* Ag$_2$Si$_2$Sr [I4/mmm, #139]: DFT-r2SCAN r2SCAN electron-phonon resistivity at 300 K in the lowest-resistivity direction 7.68 micro-ohm cm
* O$_8$SnSrV$_2$ [C2/c, #15], v$_{V}$ defect: r2SCAN with HSE06 band edges unpaired electron count at charge +3 0.00, unpaired electron count at charge +2 1, unpaired electron count at charge +1 0.00, unpaired electron count at charge 0 1, unpaired electron count at charge -1 0.00, unpaired electron count at charge -2 1